{"compound": "tetragonal Li2SrMg5P2", "space_group": "No. 129", "method": "DFT-r2SCAN", "mass density [g/cm3]": 2.24, "cohesive energy per atom [eV per atom]": 2.56, "electronic DOS g(EF) [per eV per atom]": 0.22}
{"compound": "hexagonal Lu2ReTc3", "space_group": "No. 194", "method": "DFT-r2SCAN", "mass density [g/cm3]": 12.99, "formation energy with respect to competing phases [meV atom⁻¹]": 9, "cohesive energy per atom [eV per atom]": 6.12, "electronic DOS g(EF) [per eV per atom]": 0.97}